DFT results

- FePd₂Pt₅ (I4/mmm, #139): r2SCAN average QTAIM charge of Fe 1.07 e, average QTAIM charge of Pd 0.09 e, average QTAIM charge of Pt -0.25 e
- Ti₁₂Sn₃Sb (Pmmm, #47): r2SCAN average QTAIM charge of Ti 0.60 e, average QTAIM charge of Sn -1.80 e, average QTAIM charge of Sb -1.81 e
- AgTi(SO₄)₂ (C2/m, #12): r2SCAN+U average QTAIM charge of Ag 0.81 e, average QTAIM charge of Ti 2.18 e, average QTAIM charge of S 4.10 e, average QTAIM charge of O -1.40 e
- Pr₃Si₂O₇Cl₃ (P2₁, #4): r2SCAN average QTAIM charge of Pr 2.28 e, average QTAIM charge of Si 3.32 e, average QTAIM charge of O -1.60 e, average QTAIM charge of Cl -0.76 e
- In2SiS3 (P-1): r2SCAN+rVV10 average QTAIM charge of In 0.67 e, average QTAIM charge of Si 2.67 e, average QTAIM charge of S -1.34 e
- Ti₄Ta₂Zn₃C₃ (C2/c, #15): r2SCAN average QTAIM charge of Ti 1.50 e, average QTAIM charge of Ta 1.30 e, average QTAIM charge of Zn -0.79 e, average QTAIM charge of C -2.07 e
- CaFeNiP2 (I-4m2): r2SCAN average QTAIM charge of Ca 1.40 e, average QTAIM charge of Fe 0.40 e, average QTAIM charge of Ni -0.02 e, average QTAIM charge of P -0.89 e
- Na3Sc3TiTe8 (R-3m): r2SCAN+rVV10 average QTAIM charge of Na 0.85 e, average QTAIM charge of Sc 1.70 e, average QTAIM charge of Ti 1.59 e, average QTAIM charge of Te -1.15 e